Q: What does HSE06 give for La2ZnO4 in Pnma?
A: The unit-cell volume (28 atoms) is 482.4 Å³.

Q: What does r²SCAN-L give for tetragonal NiHfSi2 in P4/nmm?
A: The volume of the unit cell (Z = 2) is 118.7 Å³.

Task: estimate the PBE result for monoclinic In3Ag3Li2 in Cm.
Answer: conventional cell volume (16 atoms) 308.7 Å³ and volume per atom 19.30 Å³

Task: estimate the SevenNet-0 (machine-learned potential) result for trigonal ZnMg2O3 in P-3m1.
Answer: conventional cell volume (6 atoms) 58.99 Å³